First-principles data

| Crystal | Space group | Theory | Result |
|---|---|---|---|
| C8H12N6NiO6 | P21/c | r2SCAN+rVV10 | volume of the unit cell 638.9 Å³; number of atoms in the cell 66 |
| Ga2Te3Se2 | C2/m, No. 12 | SCAN+rVV10 | cell volume 407.8 Å³; number of formula units Z 2 |
| Cd2SnGeO6 | R3, No. 146 | GGA-PBEsol | volume of the conventional unit cell (hexagonal axes) 340.2 Å³; number of formula units Z 3 |
| AgCuAl2Te4 (silver copper aluminum telluride) | I-4, No. 82 | r2SCAN+rVV10 | unit cell volume 457.3 Å³; number of formula units Z 2 |
| La2Ni2I (lanthanum nickel iodide) | I4/mmm, No. 139 | r²SCAN | conventional cell volume 252.3 Å³; number of atoms in the cell 10 |
| Ni2PdAl | P4/mmm | OFR2 | unit cell volume (Z = 1) 48.32 Å³ |
| intermetallic NbRhPtCu | I-4m2, No. 119 | LDA | cell volume (Z = 2) 112.6 Å³ |
| beta-Si3N4 | P63/m | GGA-PBEsol | cell volume (Z = 2) 146.7 Å³ |
| Rh2GeBi | P21/c, No. 14 | r²SCAN | volume of the unit cell 286.1 Å³; number of atoms in the cell 16; volume per atom 17.88 Å³ |
| InGaSe3 (indium gallium selenide) | R32, No. 155 | LDA | unit cell volume (hexagonal axes, Z = 6) 688.6 Å³ |
| ZnSb2O(PO4)2 | P212121, No. 19 | r²SCAN | cell volume 823.2 Å³; number of atoms in the cell 56; volume per atom 14.70 Å³ |
| AsSe2 | R-3m, No. 166 | r2SCAN+D3(BJ) | conventional cell volume (hexagonal axes) 418.4 Å³; number of formula units Z 6 |
| HfTiSi (hafnium titanium silicide) | I4/mmm, No. 139 | PET-MAD-S 1.6 (machine-learned potential) | unit cell volume 205.6 Å³; number of formula units Z 4 |
| Cs2AgTaTe4 (cesium silver tantalum telluride) | Fddd, No. 70 | r²SCAN | unit-cell volume (Z = 8) 2714 Å³ |
| Ba3ScPu2O9 (barium scandium plutonium oxide) | P3m1, No. 156 | r2SCAN+U | cell volume V (15 atoms) 238.4 Å³ |
| FeNbO4 (iron niobium oxide) | I41md, No. 109 | r2SCAN+U | cell volume (24 atoms) 267.8 Å³ |
| TaMoB4 (tantalum molybdenum boride) | Pmmm, No. 47 | MACE-MPA-0 (machine-learned potential) | conventional cell volume (6 atoms) 54.02 Å³ |
| K2AuAgS2 (potassium gold silver sulfide) | C2/m, No. 12 | GGA-PBEsol | unit cell volume 366.5 Å³; number of formula units Z 2 |
| Ti2P4Se | P-6m2, No. 187 | PET-OMAD-S (machine-learned potential) | conventional cell volume (7 atoms) 154.0 Å³ |
| SbCl4F | I-4, No. 82 | r2SCAN+rVV10 | volume of the conventional unit cell 1270 Å³; number of atoms in the cell 48 |
| CsNaLi2(N3)4 | C2, No. 5 | r²SCAN | cell volume V 522.9 Å³; number of atoms in the cell 32 |
| intermetallic RaPd6Ga4 | P-6m2, No. 187 | r²SCAN | unit-cell volume 192.1 Å³; number of atoms in the cell 11 |
| T1-phase NaNbO3 | Cmcm, No. 63 | GGA-PBEsol | unit cell volume (Z = 8) 470.8 Å³ |
| La2AgF8 (lanthanum silver fluoride) | C2/m, No. 12 | HSE | unit cell volume 378.6 Å³; number of atoms in the cell 22 |